Calculated properties

compound  space group  functional  result
CaH2O2  P-3m1  MACE-MPA-0+D3(BJ) (machine-learned potential)  unit cell volume 53.34 Å³; number of formula units Z 1
orthorhombic tantalum palladium boride (Ta2PdB)  Cmcm, #63  GGA-PBEsol  unit cell volume (Z = 4) 218.1 Å³; volume per atom 13.63 Å³
tetragonal cadmium silver gallium telluride (Cd2AgGaTe4)  I-42m, #121  PET-OMAD-S (machine-learned potential)  unit cell volume (16 atoms) 513.4 Å³; volume per atom 32.09 Å³
tetragonal chromium titanium nitride (CrTiN2)  I41/amd, #141  revTPSS  unit cell volume (Z = 4) 145.8 Å³
PbSrZr2O6  Pmm2  MACE-MPA-0+D3(BJ) (machine-learned potential)  unit cell volume 147.7 Å³; number of formula units Z 1
CuFe4Au3O12  Im-3  r²SCAN  unit cell volume 420.4 Å³; number of atoms in the cell 40
KRbAl2S4  Pm  DFT-LDA  unit cell volume 223.7 Å³; number of atoms in the cell 8
triclinic C4H12N2O8P2Zn2  P-1, #2  r²SCAN+rVV10  unit cell volume (Z = 2) 516.0 Å³
tetragonal lead silicide (Pb3Si5)  I-42m, #121  r²SCAN  unit cell volume (Z = 2) 430.9 Å³
tetragonal Y-Hg-Sn compound YHgSn2  P4/mmm, #123  r²SCAN  unit cell volume 99.36 Å³; number of formula units Z 1
orthorhombic As2 Ga3 Sb1  Imm2, #44  PET-OMAD-S (machine-learned potential)  unit cell volume 294.0 Å³; number of formula units Z 2
orthorhombic Al1 As2 Bi1 In2  Imm2, #44  GGA-PBEsol  unit cell volume (Z = 2) 351.0 Å³